First-principles data

## intermetallic ScNiPd3In (space group R3m, no. 160)
PBEsol results
conventional cell volume (hexagonal axes, 18 atoms): 285.6 Å³

## LiSc2TaC2 (lithium scandium tantalum carbide) (space group P63/mmc, no. 194)
r2SCAN results
cell volume: 191.9 Å³
number of formula units Z: 2

## Al2O11Si4 (space group C2/m, no. 12)
PBE results
unit cell volume (34 atoms): 506.3 Å³
volume per atom: 14.89 Å³

## Zr2Tl2B (zirconium thallium boride) (space group P-3m1, no. 164)
r2SCAN results
unit cell volume (5 atoms): 105.5 Å³

## tetragonal O3SrZr (space group I4/mcm, no. 140)
r2SCAN results
conventional cell volume: 279.2 Å³
number of formula units Z: 4
volume per atom: 13.96 Å³

## CaYPd2Al4 (space group Amm2)
r2SCAN results
cell volume V: 310.6 Å³
number of formula units Z: 2
volume per atom: 19.41 Å³

## Nb2OSe3 (space group P3m1, no. 156)
r²SCAN+D3(BJ) results
conventional cell volume: 115.1 Å³
number of formula units Z: 1

## intermetallic TiAg2Al (space group Fm-3m, no. 225)
PBEsol results
volume of the conventional unit cell (16 atoms): 257.8 Å³